Compound & Symmetry & System & Method & Result \\
\hline
Sr3Ge2B6O16 & P-1 & electrons & r2SCAN + spin-orbit coupling & S at carrier concentration 1e+18 cm⁻³ and T = 900 K -577 μV/K; S at carrier concentration 1e+19 cm⁻³ and T = 900 K -379 μV/K; S at carrier concentration 1e+20 cm⁻³ and T = 900 K -192 μV/K; S at carrier concentration 1e+21 cm⁻³ and T = 900 K -51 μV/K \\
Cs2K2HgBi2 & R-3m & - & r2SCAN+rVV10 & average volume per atom 50 A^3/atom \\
tetragonal AgGaS$_{2}$ & - & F$_{\mathrm{S}}$ & r2SCAN with HSE06 band edges & (+/-) thermodynamic transition level above the valence band edge 1.65 eV; (+/-) thermodynamic transition level below the conduction band edge 0.60 eV \\
Al$_{2}$SrZn & Cmcm, No. 63 & - & r2SCAN meta-GGA & partial DOS of Sr 4d states at E$_{F}$ per eV and Sr atom 0.38; partial DOS of Zn 3d states at E$_{F}$ per eV and Zn atom 0.010; partial DOS of Al 3p states at E$_{F}$ per eV and Al atom 0.27 \\
In0.875Ga0.125As0.1875P0.8125/In0.625Ga0.375As0.8125P0.1875 on InP(001) & - & - & HSE06 + spin-orbit coupling & conduction band offset E$_{c}$(In$_{0.625}$Ga$_{0.375}$As$_{0.8125}$P$_{0.1875}$) − E$_{c}$(In$_{0.875}$Ga$_{0.125}$As$_{0.1875}$P$_{0.8125}$) -0.207 eV; valence band offset E$_{v}$(In$_{0.875}$Ga$_{0.125}$As$_{0.1875}$P$_{0.8125}$) − E$_{v}$(In$_{0.625}$Ga$_{0.375}$As$_{0.8125}$P$_{0.1875}$) -0.253 eV; calculated E$_{g}$(In$_{0.875}$Ga$_{0.125}$As$_{0.1875}$P$_{0.8125}$) 1.185 eV; calculated E$_{g}$(In$_{0.625}$Ga$_{0.375}$As$_{0.8125}$P$_{0.1875}$) 0.725 eV \\
Cs$_{2}$HgI$_{4}$ & P2$_{1}$/m, No. 11 & (0 1 0) face, outermost layer I, subsurface Cs$_{2}$HgI$_{2}$, from the bulk band edges & r2SCAN+rVV10 & surface ionization potential (IP) 6.0 eV \\
AgMn$_{4}$S$_{8}$ & F$\bar{4}$3m, No. 216 & - & r2SCAN meta-GGA & E$_{form}$ -0.7 eV atom⁻¹ \\
Zr(C$_{2}$O$_{4}$)(OH)$_{2}$ & C2/c, No. 15 & - & r2SCAN meta-GGA & average frequency weighted by the Zr partial VDOS 232 1/cm; average frequency weighted by the H partial VDOS 1649 1/cm; average frequency weighted by the C partial VDOS 981 1/cm; average frequency weighted by the O partial VDOS 506 1/cm \\
O$_{5}$Ru$_{2}$ & Cmmm, No. 65 & double counting: following, bands: r2scan, kelvin: 600 & r2SCAN+DMFT at 600 K & minimum of the magnetic-ion character at the VBM and at the CBM (DMFT, 0 if gapless or if the gap is set by a wide band) 0.00 % \\
Fd-3m ZnAl2O4(111) on Cmcm Ta3N5(110) & - & - & r2SCAN+rVV10 & minimum atom–atom distance between film and substrate 1.85 Å \\
CsF$_{6}$NaZr & P312, No. 149 & - & PET-MAD-S 1.6 (machine-learned potential) & minimum optical phonon frequency ω$_{min}$ at the Γ point (imaginary modes negative) 52.59 1/cm \\
P6$_{3}$/mmc MoSe$_{2}$(0001) on Fm$\bar{3}$m GeTe(111) & - & - & r2SCAN+rVV10 & interfacial work of separation 0.330 J/m²; minimum atom–atom distance between film and substrate 3.13 Å; dipole potential step across the interface -0.0427 eV \\